tetragonal Li2S4W [I-42m] was studied in a thermal average over PBEsol's bands (fitted to HSE06's, with spin-orbit coupling), where its m*_cond (electrons, HSE06 bands) equals 0.818 m0. Within a thermal average over PBEsol's bands (fitted to HSE06's), LiHoS2 [R-3m] (carriers: electrons) is found to have a m*_cond (electrons, HSE06 bands) of 0.443 m0.